La2YCuO5 (Pmmm) by r2SCAN → formation energy -3.00 eV per atom
SrLaBi (I4/mmm) by r2SCAN+rVV10 → elastic constant (C11) 58.9 GPa, elastic constant (C12) 18.5 GPa, elastic constant (C13) 22.5 GPa, elastic constant (C33) 81.0 GPa, elastic constant (C44) 25.0 GPa, elastic constant (C66) 28.4 GPa
Sn6ThCe (P4/mmm, No. 123) by r2SCAN → states at the Fermi level per eV per atom of its element (Ce 5d) 0.41, states at the Fermi level per eV per atom of its element (Ce 4f) 1.54, states at the Fermi level per eV per atom of its element (Th 6d) 0.41, states at the Fermi level per eV per atom of its element (Th 5f) 0.53, states at the Fermi level per eV per atom of its element (Sn 5s) 0.065, states at the Fermi level per eV per atom of its element (Sn 5p) 0.38
Ga2InSb3 (Cc, No. 9), substitutional Mg impurity at the In site (Mg_In) by r2SCAN+rVV10 with HSE06 band edges → transition level above valence band (0/-1) 0.01 eV, transition level below conduction band (0/-1) 0.63 eV